Calculated properties

compound; space group; theory; result
Na2RbCsBrCl3; #8; PET-MAD-S 1.6 (machine-learned potential); "unit cell volume 512.0 Å³; number of formula units Z 2; volume per atom 32.00 Å³"
Mo-Pt compound MoPt7; #139; r²SCAN; unit cell volume (Z = 2) 245.0 Å³
Sc-Fe-Al compound ScFe4Al8; #139; r²SCAN; "unit cell volume 368.4 Å³; number of formula units Z 2"
rocksalt zinc telluride; -; PBEsol; unit cell volume (8 atoms) 180.8 Å³
Ni7AsP2; #139; r²SCAN; "unit cell volume 229.6 Å³; number of atoms in the cell 20; volume per atom 11.48 Å³"
TiRuRhAl; F-43m; LDA; "unit cell volume 213.5 Å³; number of atoms in the cell 16"
NaSbSeTe; P3m1; AM05; unit cell volume (4 atoms) 142.7 Å³
hexagonal gallium nitride; -; PBEsol; "unit cell volume 47.32 Å³; number of formula units Z 2"
Ga2Al2AsSb3; R3m; PBEsol; unit cell volume (hexagonal axes, 24 atoms) 659.8 Å³
Ca2Au3Si; R-3m; SG4; "unit cell volume (hexagonal axes, 18 atoms) 352.0 Å³; volume per atom 19.55 Å³"
rubidium potassium calcium hydride (RbKCaH4); #107; PBEsol; "unit cell volume 277.2 Å³; number of atoms in the cell 14"
Zr-Au-In-Sn compound ZrAuInSn; #47; PET-OMat-S (machine-learned potential); "unit cell volume 85.21 Å³; number of formula units Z 1"
manganese cobalt phosphide (MnCoP); #189; SevenNet-l3i5 (machine-learned potential); "unit cell volume 101.5 Å³; number of formula units Z 3"
Mo8O15N; #1; r²SCAN; unit cell volume (Z = 1) 263.8 Å³
Ca-La-Rh-Sn compound CaLaRh2Sn4; #2; PBEsol; unit cell volume (Z = 2) 357.7 Å³
fluorite-type PtAl2; Fm-3m; PET-OMat-S (machine-learned potential); "unit cell volume 211.5 Å³; number of formula units Z 4; volume per atom 17.63 Å³"